At the r2SCAN meta-GGA level, rhombohedral YScS2 in R-3m shows an E_above_hull of 21 meV per atom, a cohesive energy per atom of 5.69 eV per atom, a density of states at the Fermi energy of 0.49 per eV per atom, a Sommerfeld constant without mass enhancement of 4.60 mJ/(mol K²) and a D_calc of 4.24 g/cm3.